Computed values

Within r2SCAN meta-GGA, CuRh$_{4}$Zr$_{5}$ [P4/mmm, no. 123] is found to have an E$_{f}$ of -0.67 eV atom⁻¹.
Within rVV10, P1 Si1 Te2 Ti2 [P-4m2] is found to have an E$_{f}$ of -0.63 eV atom⁻¹.
Within r²SCAN+rVV10, Pm$_{2}$NdCs$_{3}$S$_{6}$ [C2/m, no. 12] is found to have an E$_{f}$ of -2.14 eV atom⁻¹.
TbO$_{2}$H$_{2}$Cl [P2$_{1}$/m, no. 11] was studied in r2SCAN meta-GGA, where its E$_{f}$ equals -2.32 eV atom⁻¹.
RhCd$_{2}$Li$_{3}$O$_{6}$ [C2/m, no. 12] was studied in r2SCAN meta-GGA, where its E$_{f}$ equals -1.42 eV atom⁻¹.
HfTa4As5 [R3m] was studied in r²SCAN+rVV10, where its E$_{f}$ equals -0.68 eV atom⁻¹.
Within DFT-LDA, Sn$_{2}$SrCs$_{2}$S$_{4}$ [C2/m, no. 12] (remark: doubtful: it includes the strain energy of another functional's geometry) is found to have an E$_{f}$ of -1.21 eV atom⁻¹.
Ir [R$\bar{3}$m, no. 166] was studied in r2SCAN meta-GGA, where its E$_{f}$ equals 0.18 eV atom⁻¹.